First-principles data

1. vacancy-ordered double perovskite Cs2TeI6: GGA-PBE unit cell volume 1769 Å³, number of atoms in the cell 36, volume per atom 49.13 Å³
2. Cr4N3 in I4/mmm: GGA-PBEsol (remark: doubtful) unit cell volume 124.0 Å³, number of formula units Z 2
3. AlB5N4P2 in P3m1: PBE+D3(BJ) unit cell volume 130.9 Å³, number of formula units Z 1, volume per atom 10.91 Å³
4. CdHg2Zn3Se6 in P3m1: GGA-PBEsol unit cell volume 304.5 Å³, number of formula units Z 1
5. Hf11Fe25Ge12 in P4/mmm: r²SCAN unit cell volume 624.5 Å³, number of formula units Z 1
6. HgIn2S4 in Fd-3m: r²SCAN0 unit cell volume 1285 Å³, number of formula units Z 8, volume per atom 22.94 Å³
7. Na2InAlTe4 in I-4: vdW-DF3-opt2 unit cell volume 570.3 Å³, number of formula units Z 2
8. NaPdCrF6 in R3: r²SCAN+U unit cell volume (hexagonal axes) 366.4 Å³, number of formula units Z 3
9. Zr3GeO8 in P-43m: HSE unit cell volume (12 atoms) 128.8 Å³
10. Rb2TiTe3 in Cmcm: GGA-PBE unit cell volume 983.0 Å³, number of formula units Z 4
11. TiNbWAl in I-4m2: HSEsol+SOC unit cell volume (Z = 2) 127.9 Å³
12. SrHI in P4/nmm: r²SCAN+D3(BJ)-ATM unit cell volume 157.7 Å³, number of atoms in the cell 6
13. Pd4CuIn3 in P4/mmm: r²SCAN+SOC unit cell volume 130.6 Å³, number of atoms in the cell 8
14. K2Ag3Cd in P63/mmc: r²SCAN+rVV10 unit cell volume (12 atoms) 294.7 Å³
15. ordered Cd0.5Zn0.5Sb2 in P212121: r²SCAN+rVV10 unit cell volume (24 atoms) 789.1 Å³
16. MnUO4 in Imma: r²SCAN+U unit cell volume 313.4 Å³, number of atoms in the cell 24
17. Mn7SiO12 in I41/acd: optB88-vdW unit cell volume (160 atoms) 1680 Å³, volume per atom 10.50 Å³
18. K2GeBr4 in C2/m: r²SCAN unit cell volume 448.4 Å³, number of atoms in the cell 14
19. ZnAuF3 in P-1: r²SCAN unit cell volume (80 atoms) 1054 Å³
20. K2Co(SeO3)2 in R-3m: r²SCAN+U unit cell volume (hexagonal axes) 490.1 Å³, number of atoms in the cell 33
21. HfTiCN in Pmn21: PET-MAD-S 1.6 (machine-learned potential) unit cell volume 92.52 Å³, number of atoms in the cell 8
22. ScNi2Si2 in I4/mmm: SevenNet-l3i5 (machine-learned potential) unit cell volume (10 atoms) 139.4 Å³
23. Bi4CdSe7 in P-3m1: r²SCAN+rVV10 unit cell volume (12 atoms) 335.5 Å³, volume per atom 27.96 Å³
24. AlB7N8 in Pmm2: GFN1-xTB (tight binding) (remark: doubtful: it relaxed to a cell whose proportions differ from the given one's by over 8%) unit cell volume 168.4 Å³, number of atoms in the cell 16
25. MgCuGaTe3 in Cm: PET-OMat-S+D3(BJ) (machine-learned potential) unit cell volume (12 atoms) 346.6 Å³
26. In4As3Sb in I-42m: GGA-PBEsol unit cell volume 476.2 Å³, number of atoms in the cell 16
27. La3O4(NO3) in P-1: r²SCAN unit cell volume (Z = 4) 727.8 Å³
28. La5P3Te in Cmcm: HSE unit cell volume (Z = 4) 1088 Å³
29. InRu in Pm-3m: GGA-PBEsol unit cell volume (2 atoms) 32.41 Å³
30. TiMo3Si2C6 in P3m1: HSE unit cell volume 141.8 Å³, number of atoms in the cell 12, volume per atom 11.82 Å³
31. NiPd3Ag in C2/c: SevenNet-l3i5 (machine-learned potential) unit cell volume 300.8 Å³, number of atoms in the cell 20
32. β-GaS in P63/mmc: PET-MAD-S 1.6+D3(BJ) (machine-learned potential) unit cell volume 170.2 Å³, number of atoms in the cell 8, volume per atom 21.27 Å³